Computed values

tetragonal Sn$_{3}$AgPt$_{4}$La$_{2}$ [P$\bar{4}$m2] by r²SCAN -> states at Fermi level with spin-orbit coupling 0.53 per eV per atom
tetragonal Au$_{2}$SrF$_{8}$ [I422], mobile holes (h⁺) by r2SCAN + spin-orbit coupling (remark: The holes are so heavy that they may hop rather than move in bands, which the calculation assumes) -> Seebeck coefficient at 600 K (doping 1e+18 per cm³) 852 μV/K, Seebeck coefficient at 600 K (doping 1e+19 per cm³) 654 μV/K, Seebeck coefficient at 600 K (doping 1e+20 per cm³) 455 μV/K, Seebeck coefficient at 600 K (doping 1e+21 per cm³) 256 μV/K
C26H26N2O3S [P1] by r2SCAN+rVV10 -> distance to the next valence band 0.80 eV
double perovskite WMgGdNaO$_{6}$ by r²SCAN -> energy above hull 0.0 meV/atom, cohesive energy 6.08 eV/atom, density 6.95 g/cm³, formation energy with spin-orbit coupling -2.888 eV/atom
tetragonal Cr$_{3}$W$_{2}$V [P4/mmm] by r²SCAN (remark: metallic, and in good metals electrons carry most of the heat) -> bulk over shear modulus 1.98, longitudinal sound speed 5.67 km/s, transverse sound speed 3.11 km/s, mean sound speed 3.47 km/s, Debye temperature 435 K, minimum lattice thermal conductivity 1.2 W/(m K)
monoclinic AgSr$_{8}$N$_{2}$ [C2/m] by r2SCAN+rVV10 -> energy above hull 137 meV/atom, cohesive energy 2.88 eV/atom, density 2.90 g/cm³
cubic InCo$_{2}$Ta [Fm$\bar{3}$m] by r²SCAN -> formation energy -0.16 eV/atom
tetragonal Sn$_{2}$AuCuSr [I$\bar{4}$m2] by r²SCAN -> states at the Fermi level per eV per atom of its element (Sr 4d) 0.31, states at the Fermi level per eV per atom of its element (Cu 3d) 0.11, states at the Fermi level per eV per atom of its element (Au 5d) 0.091, states at the Fermi level per eV per atom of its element (Sn 5s) 0.046, states at the Fermi level per eV per atom of its element (Sn 5p) 0.40
Hf2Ru3Al [P4/mmm] by r²SCAN -> resistivity times mean free path along worst axis 14.4 ×10⁻¹⁶ Ω m²
amorphous GaSiTe (atomic ratio Ga:Si:Te = 8:29:63) by r2SCAN with HSE06's shift (remark: a learned potential made the glass) -> refractive index at 1550 nm 2.913
orthorhombic Sn$_{4}$CoK$_{3}$ [Pmmn], double counting: fixed, bands: pbesol, kelvin: 600 by PBEsol+DMFT at 600 K with a fixed double counting, paramagnetic -> paramagnet's gap by DMFT 0.0 eV, paramagnet's largest lasting local moment along one axis by DMFT 1.89 μB, largest instantaneous local moment along one axis by DMFT 1.97 μB
ε-SnCu$_{3}$ [Pmmn], biaxially strained by -3.6% in the (010) plane, cell otherwise fixed by r²SCAN -> lowest optical phonon at the zone centre (negative if imaginary) 107.1 cm⁻¹
SiO2 [I-42d], holes by HSE06 + spin-orbit coupling -> highest power factor over relaxation time (300 K) 16 ×10¹⁰ W/(m K² s), highest power factor over relaxation time (600 K) 31 ×10¹⁰ W/(m K² s), highest power factor over relaxation time (900 K) 37 ×10¹⁰ W/(m K² s)
tetragonal Ga$_{3}$InZn$_{4}$Sr$_{2}$ [P$\bar{4}$m2] by r²SCAN -> field gradient Vzz (Sr) 2.51 ×10²¹ V/m², field gradient's asymmetry (Sr) 0.11, quadrupole coupling size (Sr) 18.5 MHz, highest NQR line (Sr) 3.08 MHz, field gradient Vzz (In) -9.37 ×10²¹ V/m², field gradient's asymmetry (In) 0.00
orthorhombic AgIrLa [Imma] by PET-MAD-S 1.6 (machine-learned potential) (remark: without LO-TO splitting) -> highest zone-center phonon 239 cm-1
C9H9Br3 [P-1] by r2SCAN+rVV10 -> elastic constant (C24) 1.0 GPa, elastic constant (C25) -2.1 GPa, elastic constant (C26) -0.4 GPa, elastic constant (C34) 0.6 GPa, elastic constant (C35) -6.5 GPa, elastic constant (C36) -1.3 GPa
cubic CuRhSc$_{2}$ [Fm$\bar{3}$m] by r²SCAN -> formation energy -0.66 eV/atom
hexagonal Be$_{2}$Zr [P6/mmm] by r²SCAN -> mean Bader basin volume (Zr) 15.3 Å³, mean Bader basin volume (Be) 8.5 Å³
Au3VS2Te2 [Cmm2] by GGA-PBEsol (remark: doubtful) -> mean electronic relative permittivity 11.64, mean lattice thermal conductivity at 300 K 1.801 W/(m K), mean lattice thermal conductivity at 300 K with a single isotope of each element 1.804 W/(m K), long-wavelength refractive index (mean over directions) 3.412
amorphous GeAsSeS (atomic ratio Ge:As:Se:S = 29:22:27:22) by r2SCAN+rVV10 (remark: a learned potential made the glass) -> density 4.01 g/cm³
BaSc2(SeO3)4 [P-1] by diffusion Monte Carlo on cohesion (with LDA's fixed nodes) -> cohesive energy by diffusion Monte Carlo 4.68 eV per atom
amorphous Si91Sr9 oxynitride with 67% N by r2SCAN+rVV10 (remark: a learned potential made the glass) -> harmonic heat capacity (100 K) 0.190 J/(g K), harmonic heat capacity (150 K) 0.326 J/(g K), harmonic heat capacity (200 K) 0.450 J/(g K), harmonic heat capacity (250 K) 0.557 J/(g K), harmonic heat capacity (300 K) 0.647 J/(g K), harmonic heat capacity (400 K) 0.783 J/(g K)
monoclinic Hf$_{3}$Sr$_{2}$O$_{8}$ [C2/m], N$_{O}$, Wyckoff position 4i (0.1, 0, 0.41) by r2SCAN with HSE06 band edges (remark: further charges may be stable) -> transition level below conduction band (+3/+2) 5.55 eV
tetragonal TaNi$_{2}$(001)/rhombohedral LaCuO$_{2}$(01$\bar{1}$2) by r2SCAN+rVV10 (remark: this method failed a lab check: work of separation) -> work of separation 1.98 J/m²
monoclinic Ag$_{2}$CaF$_{8}$ [C2/c] by HSE -> theoretical least direct gap 3.51 eV, theoretical band gap with spin-orbit coupling 3.48 eV
cubic Cr$_{2}$AlTe$_{4}$ [Fd$\bar{3}$m] by r²SCAN -> largest atomic moment 3.48 μB, magnetisation 0.42 T, size of the spin polarisation at Fermi level 91 %, lead of parallel spins over the best other order 64 meV per magnetic atom
hexagonal TaAs [P$\bar{6}$m2], (10$\bar{1}$1) facet by r²SCAN -> surface energy 2.02 J/m2
rhombohedral CrAgTe$_{2}$ [R3m], T = 300 K by r2SCAN+rVV10 -> cubic forces at classical thermal displacements percent of harmonic 22, four phonon percent of heat carrying phonons scattering 28, tunnelling percent of conductivity 7
tetragonal Sn(100)/cubic GaN(110) by r2SCAN+rVV10 -> shortest distance across 2.25 Å, interface dipole -0.325 eV
orthorhombic Co$_{3}$NbTi$_{2}$ [Imma] by r²SCAN -> plasma frequency 3.53 eV, rms Fermi velocity 3.54 ×10⁵ m/s, resistivity times mean free path 15.7 ×10⁻¹⁶ Ω m², lowest plasma frequency 3.33 eV, highest plasma frequency 3.64 eV, resistivity times mean free path along best axis 14.6 ×10⁻¹⁶ Ω m²
monoclinic GaBa$_{4}$N [C2/m] by r2SCAN+rVV10 -> cohesive energy 3.24 eV/atom, density 4.71 g/cm³
hexagonal Zn$_{5}$Ag [P$\bar{6}$2m] by GGA-PBEsol -> magnetic moment 0.00 μB/atom